First-principles data

Ag5Zr (C2/m, monoclinic) / DFT (r2SCAN) / elastic modulus c11: 171 GPa / elastic modulus c12: 72.2 GPa / elastic modulus c13: 73.1 GPa / elastic modulus c22: 149 GPa / elastic modulus c23: 94.3 GPa / elastic modulus c33: 155 GPa
CHf5N4(1 0 0) slab (C2/m, monoclinic), 4.6 Å thick film / DFT (PBEsol) (remark: doubtful) / electronic density of states near the Fermi level (within about 0.2 eV): 0.443 states/eV per atom
BaO9Si3Ti (P-6c2, hexagonal) / DFT (r2SCAN) / wavenumber of the most intense infrared band: 923 cm^-1 / IR intensity of the most intense mode: 3913 km/mol / total integrated IR intensity: 14716 km/mol / max. polar LO freq.: 1105 cm^-1
NbV2 (Fd-3m, cubic) / PET-OMat-S (machine-learned potential) / heat of formation: -0.06 eV per atom
AlSiSe (R-3m), at 600 K / r2SCAN+rVV10 / lattice thermal conductivity (kL): 13 W/m·K / lattice contribution to thermal conductivity in the isotopically pure limit: 13 W/m·K / phonon thermal conductivity κph in grains of size 100 nm: 7.1 W/m·K / lattice contribution to the thermal diffusivity: 7.4 mm²/s / volumetric specific heat at constant volume: 1.70 MJ/(m³ K) / heat-capacity-weighted anharmonic linewidth (% of frequency): 1.1
AlCo2Ni(1 0 0) slab (I-4m2, tetragonal), 9.1 Å thick film / mBEEF (remark: doubtful: it includes the strain energy of another functional's geometry) / γ_surf: 2.13 J m⁻²
foordite (tin niobate), neutral missing O atom (VO), Wyckoff position 8f (0.07, 0.08, 0.59), in the O-rich limit / DFT (r2SCAN) / ΔEf without atomic relaxation: 5.54 eV / change in net magnetisation: 0.0 μB
Au7Ge2K4 (R-3m, rhombohedral) / DFT (r2SCAN) / avg. Bader vol. (K): 22.1 Å³ / avg. Bader vol. (Au): 30.3 Å³ / avg. Bader vol. (Ge): 21.1 Å³
AlMoN2Ta2 (P4/nmm, tetragonal) / DFT (r2SCAN) / average volume per atom: 12.2 Å³ per atom
Bi3MnPd12 (Im-3m, cubic) / DFT (r2SCAN) / magnetic moment: 0.00 μB/atom
copper aluminum oxide (Pna2_1, orthorhombic) / DFT (PBEsol) / wavenumber of the lowest-lying optical phonon at the Brillouin zone centre (negative if imaginary): 67.12 cm^-1
Pt2RhSn (P4/mmm, tetragonal) / DFT (r2SCAN) / ε″ (interband, 3 eV): 19 / ε″ (interband, 5 eV): 8.0
AgCu3 (I4/mmm, tetragonal) / DFT (r2SCAN) / ε′(633 nm): -10 / imaginary relative permittivity (2nk) at 633 nm: 6.0
Ca3Ce2P6Pa (C2/m, monoclinic) / hybrid DFT (HSE06) / computed band gap: 0.00 eV
BiRb3Se6Y2 (C2/m, monoclinic) / hybrid DFT (HSE06) / computed band gap: 3.23 eV
cubic Sc2O3 (Ia-3), F on O's site / DD-RSH-CAM / (+1/0) donor level above the valence band: 6.39 eV / (+1/0) donor level below the conduction band: 0.89 eV / (0/−1) acceptor level above the valence band: 6.55 eV / (0/−1) acceptor level below the conduction band: 0.74 eV
C12H11Br2NO2 (P-1) / r2SCAN+rVV10 / mh at 10° to [100]: 2.4 m_e / hole effective mass at 20 degrees from the direction perpendicular to the ab plane: 4.1 m_e / effective mass of holes at 21° to the b-axis: 22 m_e
Br4MnRb2 (I4/mmm, tetragonal) / r2SCAN+U+rVV10 shifted to the HSE06 gap / direct-transition absorption onset at α = 1 × 10⁴ cm⁻¹: 5.10 eV / computed optical absorption onset relative to Eg: 0.48 eV / direct-transition absorption onset at α = 10 × 10⁴ cm⁻¹: 5.28 eV / α_dir(589 nm): 0.00 per μm / maximum theoretical PV efficiency for a 0.5-micrometer-thick absorber (direct absorption only): 0.0 %
SbSn2Sr (P4/mmm, tetragonal) / r2SCAN+rVV10 / density of states at the Fermi energy: 0.54 per eV per atom
SnP2H8Br6 (Fm-3m) / DFT (r2SCAN) / bandgap (r2SCAN, SOC not included): 1.71 eV
BaO5Sr2Zr (Immm, orthorhombic) / DFT (r2SCAN) / K0: 110 GPa
Cl6CoHoTl (P312, trigonal) / r2SCAN+U+rVV10 / ΔE to next VB (same spin): 0.06 eV
KNdO3Pd (C2/m, monoclinic), electrons / hybrid DFT (HSE06) / Seebeck coefficient at 300 K and a carrier concentration of 1e+18 cm⁻³: -622 uV/K / Seebeck coefficient at 300 K and a carrier concentration of 1e+19 cm⁻³: -424 uV/K / Seebeck coefficient at 300 K and a carrier concentration of 1e+20 cm⁻³: -228 uV/K / Seebeck coefficient at 300 K and a carrier concentration of 1e+21 cm⁻³: -42 uV/K
CrMo2V (F-43m, cubic) / DFT (r2SCAN) / ħω_p (intraband, unscreened): 5.67 eV / ħω of the lowest plasmon: 10.88 eV / solar absorptance αs (opaque): 37 % / luminous transmittance T_lum for a 10 nm thin film: 13 % / ⟨ε2^inter⟩ (800–2500 nm): 38